Simulation summary

Crystal & Symmetry & Method & Result \\
\hline
Ca3MgTe4 & I4/mmm & r2SCAN+rVV10 & volume of the conventional unit cell (Z = 4) 979.5 Å³ \\
alpha-SrSiO$_{3}$ & No. 15 & DFT (r2SCAN) & volume of the conventional unit cell 891.0 Å³; number of formula units Z 12 \\
Pb$_{2}$HgSTe$_{2}$ & No. 44 & DFT-PBEsol & volume of the conventional unit cell (12 atoms) 343.9 Å³ \\
MgMnSi & P4/nmm & rVV10 & volume of the conventional unit cell 93.45 Å³; number of formula units Z 2 \\
LiSr$_{2}$Ag & No. 225 & DFT (r2SCAN) & volume of the conventional unit cell 521.6 Å³; number of atoms in the cell 16 \\
TlSe-type TlInS$_{2}$ & No. 140 & optB88-vdW & volume of the conventional unit cell 424.1 Å³; number of atoms in the cell 16 \\
NaCl-type GaTe & - & AM05 & volume of the conventional unit cell (Z = 4) 200.7 Å³ \\
ReRu & No. 187 & DFT (r2SCAN) & volume of the conventional unit cell (Z = 1) 28.14 Å³ \\
RhGeP & P21/c & DFT (r2SCAN) & volume of the conventional unit cell 188.8 Å³; number of atoms in the cell 12; volume per atom 15.73 Å³ \\
HfZr$_{2}$NbN$_{4}$ & No. 47 & DFT-PBEsol & volume of the conventional unit cell (Z = 1) 90.85 Å³ \\
TaNbC & No. 26 & DFT-PBEsol & volume of the conventional unit cell 164.1 Å³; number of atoms in the cell 12; volume per atom 13.68 Å³ \\
Cd$_{4}$HgO$_{5}$ & No. 12 & MACE-MPA-0 (machine-learned potential) & volume of the conventional unit cell 278.6 Å³; number of formula units Z 2 \\